Ba₂Au₆GaSi₂ [R3̄m, No. 166] by r2SCAN meta-GGA => ε_2^inter(3 eV) 6.9, ε_2^inter(5 eV) 5.5
ScPdB₄ [Pbam, No. 55] by r2SCAN meta-GGA => ε_2^inter(3 eV) 14, ε_2^inter(5 eV) 7.2